First-principles data

crystal; space group; system; method; result; lab value
calcium pyroniobate (Ca2Nb2O7); C2/m, #12; -; PET-OMAD-S (machine-learned potential); "lowest optical phonon at the zone centre (negative if imaginary) 82.43 cm⁻¹; mean linear thermal expansion coefficient at 300 K 6.348 10⁻⁶/K; mean Grüneisen parameter at 300 K 0.816; heat capacity at constant pressure at 300 K 213.4 J/(mol K); entropy at 298.15 K 229.2 J/(mol K)"; Ca2Nb2O7 (phase not stated): heat capacity = 218.1 J/(mol K) (298.15 K), standard entropy = 212.4 J/(mol K) (298.15 K, low-temperature heat capacity)
Fe2Zn3; P-3m1, #164; -; PBEsol+DMFT; electronic heat capacity coefficient γ 126.05 mJ/(mol K²); -
TiZn15; P-6m2, #187; -; r2SCAN; "energy above hull 44 meV/atom; cohesive energy 1.70 eV/atom; states at Fermi level 0.31 per eV per atom; unenhanced Sommerfeld coefficient 11.5 mJ/(mol K²); density 7.43 g/cm³"; -
Y2RhGe; Amm2; -; PBEsol+DMFT; electronic heat capacity coefficient γ 6.280 mJ/(mol K²); -
Ti5Ta4W2; P-1, #2; -; r2SCAN; "energy above hull 80 meV/atom; cohesive energy 6.43 eV/atom; states at Fermi level 1.22 per eV per atom; unenhanced Sommerfeld coefficient 31.8 mJ/(mol K²); density 11.68 g/cm³; formation energy with spin-orbit coupling 0.038 eV/atom"; -
TiZn2Al5; C2/m, #12; +2% biaxial strain in the (010) plane, other dimensions held; PBEsol+DMFT; electronic heat capacity coefficient γ 6.424 mJ/(mol K²); -
Ca4Al6O12S; I-43m; -; r2SCAN; "vibrational entropy (50 K) 30 J/(mol K); vibrational entropy (100 K) 106 J/(mol K); vibrational entropy (200 K) 269 J/(mol K); vibrational entropy (298 K) 412 J/(mol K); vibrational entropy (600 K) 738 J/(mol K); vibrational entropy (1000 K) 1010 J/(mol K)"; -
Ti2Ag2C; R-3m, #166; -; PBEsol+DMFT; electronic heat capacity coefficient γ 6.645 mJ/(mol K²); -
CeNpSbN2; I4mm, #107; -; r2SCAN; "energy above hull 2 meV/atom; cohesive energy 5.54 eV/atom; states at Fermi level 0.62 per eV per atom; unenhanced Sommerfeld coefficient 7.30 mJ/(mol K²); density 8.74 g/cm³; formation energy with spin-orbit coupling -1.468 eV/atom"; -
V2S; P4/nmm; -; PBEsol+DMFT; electronic heat capacity coefficient γ 7.041 mJ/(mol K²); -
Sr2PdIrO6; C2/m; -; r2SCAN; "vibrational entropy (50 K) 19 J/(mol K); vibrational entropy (100 K) 64 J/(mol K); vibrational entropy (200 K) 154 J/(mol K); vibrational entropy (298 K) 226 J/(mol K); vibrational entropy (600 K) 380 J/(mol K); vibrational entropy (1000 K) 502 J/(mol K)"; -
Ni2CuIn2; P-3m1, #164; -1.5% biaxial strain in the (0001) plane; PBEsol+DMFT; electronic heat capacity coefficient γ 8.245 mJ/(mol K²); -
WC-type molybdenum phosphide (MoP); -; -; PBEsol; "mean linear thermal expansion coefficient at 300 K 5.207 10⁻⁶/K; mean Grüneisen parameter at 300 K 1.464; heat capacity at constant pressure at 300 K 42.76 J/(mol K); entropy at 298.15 K 41.04 J/(mol K)"; -
LaRuIrB2; I-4m2; (100) surface, 3.9 Å film; PBEsol+DMFT; electronic heat capacity coefficient γ 11.930 mJ/(mol K²); -
ε-tricopper antimonide (Cu3Sb); Pmmn, #59; -; r2SCAN; "isochoric heat capacity (50 K) 44.0 J/(mol K); isochoric heat capacity (100 K) 77.2 J/(mol K); isochoric heat capacity (200 K) 93.2 J/(mol K); isochoric heat capacity (298 K) 96.8 J/(mol K); isochoric heat capacity (600 K) 99.2 J/(mol K); isochoric heat capacity (1000 K) 99.6 J/(mol K)"; Cu3Sb (phase not stated): heat capacity = 100 J/(mol K) (290 to 373 K, mean over 17-100 C)
KIn(CO3)2; R-3, #148; -; r2SCAN; "isochoric heat capacity (50 K) 36 J/(mol K); isochoric heat capacity (100 K) 83 J/(mol K); isochoric heat capacity (200 K) 131 J/(mol K); isochoric heat capacity (298 K) 159 J/(mol K); isochoric heat capacity (600 K) 207 J/(mol K); isochoric heat capacity (1000 K) 231 J/(mol K)"; -
iodargyrite (silver iodide) (AgI); -; -; r²SCAN+rVV10; "vibrational entropy (50 K) 34.0 J/(mol K); vibrational entropy (100 K) 61.0 J/(mol K); vibrational entropy (200 K) 93.4 J/(mol K); vibrational entropy (298 K) 112.8 J/(mol K); vibrational entropy (600 K) 147.4 J/(mol K); vibrational entropy (1000 K) 172.8 J/(mol K)"; standard entropy = 115.5 J/(mol K) (iodargyrite, 298 K)
SrScRuO6; P312, #149; -; r2SCAN; "isochoric heat capacity (50 K) 36.9 J/(mol K); isochoric heat capacity (100 K) 80.1 J/(mol K); isochoric heat capacity (200 K) 142.2 J/(mol K); isochoric heat capacity (298 K) 175.5 J/(mol K); isochoric heat capacity (600 K) 209.7 J/(mol K); isochoric heat capacity (1000 K) 218.7 J/(mol K)"; -
La8Co2Ni; Cm; -; r2SCAN; "energy above hull 106 meV/atom; cohesive energy 4.13 eV/atom; states at Fermi level 1.00 per eV per atom; unenhanced Sommerfeld coefficient 26.0 mJ/(mol K²); density 6.50 g/cm³"; -
Ti2Co6B; Fm-3m, #225; (111) surface, 8.4 Å film; PBEsol+DMFT; electronic heat capacity coefficient γ 35.478 mJ/(mol K²); -
YNb4S8; P63/mmc, #194; -; r2SCAN; "energy above hull 0.0 meV/atom; cohesive energy 5.67 eV/atom; states at Fermi level 0.31 per eV per atom; unenhanced Sommerfeld coefficient 9.4 mJ/(mol K²); density 4.43 g/cm³"; -
Zr3AlC2 MAX phase; P63/mmc; temperature: 300; self-consistent phonons (a learned potential corrected by r²SCAN, on DFT's structure as the potential relaxed it when warm); "vibrational entropy at 300 K by SCPH in a potential corrected to r2SCAN 128.4 J/(mol K); temperature from which it is stable by SCPH in a potential corrected to r2SCAN 0.0 K; anharmonicity σ, without zero-point motion, at 300 K by SCPH in a potential corrected to r2SCAN 0.14"; -
NbNi8; I4/mmm, #139; -; PBEsol+DMFT; electronic heat capacity coefficient γ 44.343 mJ/(mol K²); -
ordered Cu2Te0.5Se2.5; Pmmn, #59; -; r2SCAN; "energy above hull 101 meV/atom; cohesive energy 3.11 eV/atom; states at Fermi level 0.64 per eV per atom; unenhanced Sommerfeld coefficient 7.50 mJ/(mol K²); density 6.15 g/cm³; formation energy with spin-orbit coupling -0.064 eV/atom"; -
Zr5Bi3; P63/mcm, #193; -; r2SCAN; "energy above hull 39 meV/atom; cohesive energy 4.81 eV/atom; states at Fermi level 0.64 per eV per atom; unenhanced Sommerfeld coefficient 12.08 mJ/(mol K²); density 9.39 g/cm³; formation energy with spin-orbit coupling -0.364 eV/atom"; -
Y2Ti4Ga3C3; C2/c, #15; -; r2SCAN; "energy above hull 58 meV/atom; cohesive energy 5.69 eV/atom; states at Fermi level 0.35 per eV per atom; unenhanced Sommerfeld coefficient 9.8 mJ/(mol K²); density 5.62 g/cm³"; -
MgVIr2; P4/mmm, #123; -; r2SCAN; "energy above hull 8 meV/atom; cohesive energy 5.70 eV/atom; states at Fermi level 0.58 per eV per atom; unenhanced Sommerfeld coefficient 5.48 mJ/(mol K²); density 13.25 g/cm³; formation energy with spin-orbit coupling -0.529 eV/atom"; -
La6RuRhIr2; R3, #146; -; r2SCAN; "energy above hull 36 meV/atom; cohesive energy 5.55 eV/atom; states at Fermi level 0.50 per eV per atom; unenhanced Sommerfeld coefficient 11.7 mJ/(mol K²); density 8.01 g/cm³; formation energy with spin-orbit coupling -0.574 eV/atom"; -
scheelite-type hafnium germanate (HfGeO4); -; -; r²SCAN, quasi-harmonic to first order, at constant pressure, with the electrons' part, if any; heat capacity at constant pressure at 300 K by r2SCAN 108.0 J/(mol K); -
ScBiV2O8; I-4m2, #119; -; r2SCAN; "mean linear thermal expansion coefficient at 300 K 6.046 10⁻⁶/K; thermal expansion coefficient across the c axis at 300 K 2.554 10⁻⁶/K; thermal expansion coefficient along the c axis at 300 K 13.03 10⁻⁶/K; mean Grüneisen parameter at 300 K 1.039; heat capacity at constant pressure at 300 K 227.4 J/(mol K); entropy at 298.15 K 253.1 J/(mol K)"; -
HfFe3Zn9; C2/m, #12; -; r2SCAN; "energy above hull 73 meV/atom; cohesive energy 2.62 eV/atom; states at Fermi level 0.38 per eV per atom; unenhanced Sommerfeld coefficient 11.7 mJ/(mol K²); density 8.45 g/cm³; formation energy with spin-orbit coupling -0.035 eV/atom"; -
Sc6Sn2N; Fm-3m; -; PBEsol; "lowest optical phonon at the zone centre (negative if imaginary) 104.3 cm⁻¹; mean linear thermal expansion coefficient at 300 K 10.86 10⁻⁶/K; mean Grüneisen parameter at 300 K 1.415; heat capacity at constant pressure at 300 K 214.92 J/(mol K); entropy at 298.15 K 277.56 J/(mol K)"; -